[r²SCAN] zirconium niobium germanide Zr3Nb2Ge3 in P63/mcm, neutral Nb monovacancy (V(Nb)), supercell of 32 atoms: mean outward NN displacement Δr around the defect = -0.020 angstrom, maximum host-atom displacement = 0.057 angstrom
[r²SCAN] Pt2Cu3Al2 intermetallic in R3m, neutral Al monovacancy (V(Al)) (next to 6 Al and 6 Cu), supercell of 28 atoms: mean outward NN displacement Δr around the defect = 0.002 angstrom, maximum host-atom displacement = 0.045 angstrom
[r²SCAN] titanium chromium carbide Ti3CrC4 in R-3m, neutral Ti monovacancy (V(Ti)) (site 2 of 2), supercell of 32 atoms: mean outward NN displacement Δr around the defect = 0.066 angstrom, maximum host-atom displacement = 0.068 angstrom
[r²SCAN] MgAg6Al in P-6m2, neutral Ag vacancy (site 2 of 2), 24-atom cell: mean outward NN displacement Δr around the defect = -0.042 angstrom, maximum host-atom displacement = 0.088 angstrom
[r²SCAN+rVV10] Mo3ReS7Te in Pm, neutral S vacancy (site 2 of 7), 24-atom cell: mean outward NN displacement Δr around the defect = -0.028 angstrom, maximum host-atom displacement = 0.054 angstrom
[r²SCAN] Ir3Al4 intermetallic in R-3m, neutral Al monovacancy (V(Al)) (13-fold site), supercell of 28 atoms: mean outward NN displacement Δr around the defect = -0.023 angstrom, maximum host-atom displacement = 0.036 angstrom
[r²SCAN] lanthanum rhodium phosphide LaRh2P2 in I4/mmm, neutral P-on-Rh antisite (P(Rh)) (4-fold site), supercell of 30 atoms: mean outward NN displacement Δr around the defect = 0.204 angstrom, maximum host-atom displacement = 0.232 angstrom
[r²SCAN] titanium tantalum vanadium silicide Ti4TaV3Si8 in Pmm2, neutral vanadium-on-Ti antisite (site 4 of 4), supercell of 32 atoms: mean outward NN displacement Δr around the defect = -0.030 angstrom, maximum host-atom displacement = 0.049 angstrom
[r²SCAN] HfGe in Fm-3m, neutral Ge vacancy, 32-atom cell: mean outward NN displacement Δr around the defect = 0.042 angstrom, maximum host-atom displacement = 0.042 angstrom
[PBEsol] Mn2CoPt2Ni11 in Pmmm, neutral Mn vacancy (next to 12 Ni), 32-atom cell: mean outward NN displacement Δr around the defect = -0.035 angstrom, maximum host-atom displacement = 0.052 angstrom
[r²SCAN] yttrium iridium boride Y3Ir7B2 in C2/m, neutral Ir monovacancy (V(Ir)) (6-fold site), supercell of 36 atoms: mean outward NN displacement Δr around the defect = 0.009 angstrom, maximum host-atom displacement = 0.087 angstrom
[r²SCAN] CuGa5O8 in F-43m, neutral O vacancy (next to 1 Cu and 3 Ga), 28-atom cell: mean outward NN displacement Δr around the defect = -0.268 angstrom, maximum host-atom displacement = 0.738 angstrom
[r²SCAN] Ba3SrPt3 intermetallic in R-3, neutral Ba monovacancy (V(Ba)), supercell of 28 atoms: mean outward NN displacement Δr around the defect = 0.327 angstrom, maximum host-atom displacement = 0.608 angstrom
[r²SCAN] Sr3Ir4Sn4 intermetallic in I-42m, neutral Sr monovacancy (V(Sr)), supercell of 33 atoms: mean outward NN displacement Δr around the defect = -0.073 angstrom, maximum host-atom displacement = 0.223 angstrom
[r²SCAN] Zn3Hg2S3Se2 in R3m, neutral Zn monovacancy (V(Zn)) (site 1 of 3), supercell of 40 atoms: mean outward NN displacement Δr around the defect = -0.080 angstrom, maximum host-atom displacement = 0.274 angstrom
[r²SCAN] Rh3IrGe4 in Pm, neutral Ge vacancy (site 3 of 4), 32-atom cell: mean outward NN displacement Δr around the defect = -0.003 angstrom, maximum host-atom displacement = 0.104 angstrom